With r²SCAN, we obtain for AgMnO2 (P6_3/mmc) a volume of the unit cell of 99.16 Å³, a number of formula units Z of 2 and a volume per atom of 12.39 Å³.

With r2SCAN+U, we obtain for Cs2CrTiCl6 (C2) a volume of the unit cell of 1156 Å³ and a number of formula units Z of 4.

With GGA-PBE, we obtain for AuCu3-type LaSn3 a volume of the unit cell of 111.3 Å³, a number of formula units Z of 1 and a volume per atom of 27.83 Å³.

Calculations on BaTlSb (Cmc21) with PET-OMat-S+D3(BJ) (machine-learned potential) yield a volume of the unit cell of 460.7 Å³ and a number of atoms in the cell of 12.